Calculated properties

With HSE06, we obtain for Sn$_2$TeSe$_6$ (No. 12) a calculated E$_g$^dir of 1.401 eV.
With r2SCAN, we obtain for Hf$_4$Ni$_{15}$Sn (No. 123) a heat of formation of -0.4 eV per atom.
Calculations on BaNiLiGa (No. 160) with PET-OMat-S (machine-learned potential) yield a heat of formation of -0.2 eV per atom.
With HSE06, we obtain for diffusion of interstitial Ta in SiC (No. 216) (3C, 4+ charge state, unpaired electrons: 1) a 3D migration barrier of 2.45 eV.
Calculations on TmBi2O4Br (P4/mmm) with r2SCAN yield a Pugh's ductility index (B/G) of 1.76, a longitudinal wave velocity of 3.91 km/s, a transverse speed of sound of 2.22 km/s, an average sound speed v$_{avg}$ of 2.47 km/s, a Debye temperature θ$_D$ of 286 K and a minimum lattice thermal conductivity κ$_{min}$ of 0.70 W/mK.
Calculations on a V$_{Se}$ center in FeSbSe (No. 14) (in the growth that favours it most) with r2SCAN with HSE06 band edges yield a defect formation energy at mid-gap of 2.31 eV.
Calculations on BaPtAl$_2$ (No. 166) with r2SCAN yield a free-carrier plasma energy without interband screening of 4.54 eV, a minimum unscreened plasma energy over polarizations of 2.42 eV, an energy of the lowest-lying plasmon of 11.51 eV, a plasmonic quality factor −ε$_1$/ε$_2$ at 633 nm of 0.48 and an opaque-surface solar absorptance α$_{sol}$ of 47 %.
With r2SCAN+rVV10, we obtain for CdGa$_2$Br$_2$Cl$_2$ (No. 12) an electron effective mass along b of 0.44 m₀, an electron effective mass at 5° from the a axis of 0.47 m₀ and an effective electron mass at 5° to the ab-plane normal of 0.78 m₀.
Calculations on K$_4$CeY$_3$Te$_8$ (No. 166) with r2SCAN+rVV10 yield a separation of the two highest valence bands in the VBM spin channel of 0.74 eV and an energy distance to the opposite-spin VBM of 0.71 eV.
Calculations on holes in Cu2ZnSnTe2Se2 (Fmm2) with r2SCAN + spin-orbit coupling (remark: The undoped crystal's own electrons and holes change the coefficient by 10 μV/K or more up to 10²⁰ per cm³ at 300 K, up to 10²⁰ at 600 K and up to 10²¹ at 900 K, and the second set's often at heavier doping and lower temperature too. Those values hang on the overlap, and on giving electrons and holes the same relaxation time. r2SCAN can close a real gap. HSE06 gives these bands a gap of 0.19 eV) yield a maximum S²σ/τ at room temperature of 9.5 ×10¹⁰ W/(m K² s), a maximum S²σ/τ at 600 K of 30 ×10¹⁰ W/(m K² s) and a maximum S²σ/τ at 900 K of 48 ×10¹⁰ W/(m K² s).
Calculations on ScSi(010) on Y$_4$C$_5$(100) with r2SCAN+rVV10 yield a work of separation of 1.35 J/m^2, a shortest film–substrate distance of 2.36 Å and a Φ(film) − Φ(substrate) of -0.81 eV.
With r2SCAN, we obtain for Cd$_3$PbTe$_4$ (No. 25) a lowest zone-center optical phonon frequency (negative if imaginary) of 16.79 cm^-1.